DFT results

At the r2SCAN level, the (201) surface plane of HfNb6Mo2 intermetallic in C2/m shows a workfunction of 3.91 eV.
According to r2SCAN, the (001) surface plane of thorium platinum germanide ThPt2Ge2 in P4/nmm (Th-terminated, with Pt beneath) has a workfunction of 3.08 eV.
According to r2SCAN, the (10-10) surface plane of Ti5Sn3 intermetallic in P63/mcm (Sn-terminated, with Ti beneath) has a workfunction of 4.45 eV.
At the r2SCAN level, the (131) surface plane of tantalum carbide Ta6C5 in C2/m shows a workfunction of 3.58 eV.
At the OFR2 level, the (110) surface of IrGaGe2 in Cmcm (10.7 Å film) shows a workfunction of 4.41 eV.
According to r2SCAN+rVV10, the (010) surface plane of scandium titanium ruthenium silicide Sc2TiRu3Si3 in Amm2 (d_slab = 11.6 Å) has a workfunction of 3.93 eV.
At the r2SCAN level, the (011) surface plane of Y3Rh6Ga5 intermetallic in Pmmn shows a workfunction of 4.09 eV.
According to r2SCAN, the (011) surface of TaNb4C5 in Immm (ending in Nb over C, Nb, C, Nb, C and Nb) has a workfunction of 3.46 eV.
According to r2SCAN, the (01-12) surface of ScPo in R-3m has a workfunction of 3.40 eV.
According to r2SCAN+SOC, the (110) surface of MgTa4Rh5 in P4/mmm (8.2 Å film) has a workfunction of 4.52 eV.
At the r2SCAN level, the (201) surface plane of magnesium vanadium oxide MgV6O15 in Cm (terminated by half a layer of O, with Mg beneath) shows a workfunction of 5.40 eV.
At the r2SCAN+rVV10 level, the (101) surface plane of lanthanum copper arsenide LaCuAs2 in P4/nmm shows a workfunction of 4.43 eV.
At the r2SCAN level, the NiAs-type ScTe(10-11) surface shows a workfunction of 2.59 eV.
According to HSE12s, the (100) surface of Fe3Pt4Ni2 in C2/m (7.8 Å film) has a workfunction of 4.37 eV.
At the r2SCAN level, the (001) surface of Ti4IrAg in P4/mmm (ending in Ag over Ti) shows a workfunction of 3.95 eV.
At the r2SCAN level, the orthorhombic NbCaO3(100) surface shows a workfunction of 2.82 eV.
At the r2SCAN level, the (111) surface plane of chromium gallium nitride Cr3GaN in P-4m2 shows a workfunction of 4.87 eV.
According to LDA, the (110) surface plane of BaCaZn intermetallic in P4/mmm (d_slab = 8.2 Å) has a workfunction of 1.56 eV.
According to r2SCAN+D3(BJ), the (101) surface of Ta2Ge in I4/mcm (4.0 Å film) has a workfunction of 4.31 eV.
According to r2SCAN, the Ga3Ir2NiZr2Hf(010) surface in Amm2 (Zr-terminated, with Ir beneath) has a workfunction of 3.99 eV.
According to r2SCAN, the (130) surface plane of titanium ruthenium oxide TiRu2O6 in P21212 has a workfunction of 5.72 eV.
According to r2SCAN, the (10-11) surface plane of Ca3Pt7Al2 intermetallic in R-3m (Pt-terminated, with Ca beneath) has a workfunction of 3.66 eV.
According to HSE12s, the (010) surface plane of lanthanum platinum germanide La3Pt2Ge4 in C2/m (d_slab = 8.7 Å) has a workfunction of 3.72 eV.
According to r2SCAN, the (001) surface of PrRu2P2 in I4/mmm (ending in half a plane of Pr over P) has a workfunction of 2.21 eV.